tetragonal SnGaPt₅ in #123 by r²SCAN -> permittivity at 633 nm (ε1) -3.3, permittivity at 633 nm (ε2) 28
tetragonal Au₃PtBa₂Ge₄ in #115 by r²SCAN -> permittivity at 633 nm (ε1) -1.5, permittivity at 633 nm (ε2) 15
monoclinic Ga₂InAg in #12 by r²SCAN -> permittivity at 633 nm (ε1) -26, permittivity at 633 nm (ε2) 28
tetragonal Sn₂Ni₂La in #139 by r²SCAN -> permittivity at 633 nm (ε1) 2.9, permittivity at 633 nm (ε2) 12